Simulation summary

Calculations on tetragonal BaCu2Sn2 (I4/mmm) with r2SCAN yield a density of states at the Fermi level with spin-orbit coupling of 0.38 per eV per atom.
Calculations on Ca2VO4 (Pbam) with r2SCAN+U yield an average atomic basin volume of calcium from Bader analysis of 11.3 Å3, an average atomic basin volume of vanadium from Bader analysis of 7.3 Å3 and an average atomic basin volume of oxygen from Bader analysis of 13.3 Å3.